We ran DFT (PBEsol) on the La-Al compound LaAl₃ (Pm3̄m) and found that its volume of the conventional unit cell (Z = 1) is 85.46 Å³.
We ran PBE+D3(BJ) on zirconium tin oxide (ZrSnO₄) (P3̄m1) and found that its volume of the conventional unit cell is 82.89 Å³ and its number of atoms in the cell is 6.
We ran DFT (r2SCAN) on the Ca-Au-Zn compound CaAuZn₂ (P2₁/m) and found that its volume of the conventional unit cell is 155.6 Å³ and its number of atoms in the cell is 8.
We ran PET-OMat-S (machine-learned potential) on ZrMn4Al8 (I4/mmm) and found that its volume of the conventional unit cell is 370.4 Å³ and its number of formula units Z is 2.
We ran DFT (PBEsol) on BeZnSi₂P₄ (Fmm2) and found that its volume of the conventional unit cell (Z = 4) is 560.0 Å³.
When yttrium chromium boride (YCrB₄) (Cmmm) is calculated with DFT (r2SCAN), the volume of the conventional unit cell is 236.2 Å³, the number of formula units Z is 4 and the volume per atom is 9.840 Å³.
When Mn2TlSbTe (P4mm) is calculated with DFT (r2SCAN), the volume of the conventional unit cell (5 atoms) is 164.0 Å³.
We ran WC on Pb₂CSi (R3m) and found that its volume of the conventional unit cell (hexagonal axes) is 295.7 Å³ and its number of formula units Z is 3.
We ran DFT (PBEsol) on α-Fe and found that its volume of the conventional unit cell (2 atoms) is 21.81 Å³ and its volume per atom is 10.91 Å³.
We ran EAM (force field) on the Ti-Ni-Al compound TiNi₂Al (Fm3̄m) and found that its volume of the conventional unit cell (Z = 4) is 222.7 Å³.
We ran rSCAN on Li₂GeSe₃ (Imm2) and found that its volume of the conventional unit cell is 283.3 Å³ and its number of atoms in the cell is 12.
When Ti3Pd3Ge2Si (P-62m) is calculated with DFT (r2SCAN), the volume of the conventional unit cell (9 atoms) is 137.0 Å³.
When W₉TeO₃₀ (Pmma) is calculated with hybrid DFT (HSE06), the volume of the conventional unit cell (80 atoms) is 1096 Å³.
When Sn3Ge3As8 (R3) is calculated with SevenNet-l3i5 (machine-learned potential), the volume of the conventional unit cell (hexagonal axes) is 1117 Å³ and the number of formula units Z is 3.
We ran DFT (r2SCAN) on strontium platinum hafnium oxide (Sr₂PtHfO₆) (C2/m) and found that its volume of the conventional unit cell is 259.0 Å³ and its number of formula units Z is 2.
When Ti3PbO (Cmcm) is calculated with DFT (r2SCAN), the volume of the conventional unit cell (Z = 4) is 312.4 Å³.
We ran DFT-LDA on VW (P21/m) and found that its volume of the conventional unit cell (Z = 2) is 55.91 Å³.
We ran DFT (r2SCAN) on niobium molybdenum oxide (Nb₂Mo₂O₁₁) (C2) and found that its volume of the conventional unit cell is 471.3 Å³ and its number of atoms in the cell is 30.
When SrGdO₂F (Pnma) is calculated with DFT (r2SCAN), the volume of the conventional unit cell is 327.8 Å³ and the number of atoms in the cell is 20.
When Li₂BeSiTe₄ (Pc) is calculated with DFT (r2SCAN), the volume of the conventional unit cell (16 atoms) is 443.0 Å³ and the volume per atom is 27.69 Å³.
We ran DFT (r2SCAN) on yttrium tungsten oxide (Y₂WO₆) (P2₁2₁2₁) and found that its volume of the conventional unit cell is 468.0 Å³ and its number of formula units Z is 4.
When Cd₅ZnTeS₃Se₂ (Cm) is calculated with PET-OMat-S (machine-learned potential), the volume of the conventional unit cell is 667.5 Å³, the number of formula units Z is 2 and the volume per atom is 27.81 Å³.
When hydroxyl topaz (Al₂SiO₄(OH)₂) (Pnma) is calculated with PBE+D3, the volume of the conventional unit cell is 360.8 Å³, the number of formula units Z is 4 and the volume per atom is 8.200 Å³.
We ran DFT (r2SCAN) on cubic SrTiO₃ and found that its volume of the conventional unit cell is 59.64 Å³ and its number of atoms in the cell is 5.